Computed values

| compound | symmetry | system | method | remark | result |
|---|---|---|---|---|---|
| Na(H2SO4)3(HSO4) | P1 | - | r2SCAN+rVV10 | - | EFG Vzz (Na) -0.34 ×10²¹ V/m²; asymmetry parameter of the electric field gradient at Na 0.34; absolute value of eQV_zz/h at the sodium nucleus 0.859 MHz; highest zero-field quadrupole resonance frequency of the Na nuclei 0.438 MHz |
| TiNb | I4/mmm | - | SG4 | - | density of states within about 0.2 eV of the Fermi energy 1.777 states/eV per atom |
| Tl3Pb2CrSe6 | C2/m | - | r2SCAN+rVV10 | - | magnitude of the Cr spin magnetic moment with spin-orbit coupling 2.79 Bohr magnetons; total spin magnetic moment with spin-orbit coupling 1.89 μB per formula unit |
| MnIn12 | Im-3 | - | r2SCAN | - | lowest optical-branch frequency at the BZ center (negative for an imaginary mode) 43.99 cm⁻¹ |
| Sc11Pt4In9 | Cmmm | - | r2SCAN | - | avg. Bader charge (Sc) 1.48 e; avg. Bader charge (Pt) -1.97 e; avg. Bader charge (In) -0.93 e |
| MnTc2O8 | C2/m | - | r2SCAN+rVV10 | - | layer thickness between outermost atomic planes 6.64 Å; interlayer spacing in the crystal 5.44 Å; closest interlayer contact distance 2.88 Å |
| Mg2ZnS3 | Cc | - | r2SCAN | signs depend on the cell's orientation | EO coefficient r51 -0.26 pm/V; EO coefficient r13 -0.23 pm/V; EO coefficient r31 0.02 pm/V; EO coefficient r53 -0.02 pm/V |
| CaCd3F8 | Pm-3m | - | r2SCAN with spin–orbit coupling | - | SOC-induced valence-band spin splitting 0.00 meV; valence-band linear Rashba/Dresselhaus spin-splitting coefficient 0.00 eV Å; conduction band spin-splitting energy 0.00 meV; spin-splitting parameter α of the conduction band 0.00 eV Å |
| LiAgPuF6 | P-31c | - | r2SCAN+U | - | volume per atom 14.9 Å³ per atom |
| Cs2NaSbBr6 | Fm-3m | - | HSE06 | - | theoretical band gap Eg 3.17 eV |
| ZnFeSnO4 | P4122 | - | r2SCAN+U shifted to the HSE06 gap | - | refractive index in the long-wavelength limit 1.98; optical permittivity ε_opt 3.92; n at 589 nm 2.04; static electronic birefringence 0.003; birefringence at 589 nm 0.003; photon energy hν at the 1 per micron onset of direct absorption 2.91 eV |
| molybdenum dioxide (MoO2) | Fm-3m | - | r2SCAN+U | - | phonon cutoff frequency 697 cm⁻¹; maximum ωLO(Γ) 633 cm⁻¹; DOS-weighted average phonon frequency ωav 424 cm⁻¹; Debye temperature ΘD based on the mean phonon frequency ⟨ω⟩ 814 K; maximum phonon gap width Δω_max 0 cm⁻¹; zero-point energy 78.9 meV per atom |
| NaYIn2I6 | R3 | - | LDA | - | enthalpy of formation -1.27 eV atom⁻¹ |
| Rb2Mn(SeO4)2·6H2O | P21/c | - | r2SCAN+U | - | hole mass 5° off the a-axis 25 m0 |
| A15 Mo3Al | Pm-3n | +2.25% biaxial strain in the (111) plane | PBEsol | - | volume per atom 15.3 Å³ per atom |
| MoPt2-type VNi2 | - | - | r2SCAN | - | per-atom electron population of the occupied V(3d) states 4.0; band center ε_3d − EF of occupied V states -2.21 eV; per-atom electron population of the occupied Ni(3d) states 8.8; band center ε_3d − EF of occupied Ni states -2.24 eV |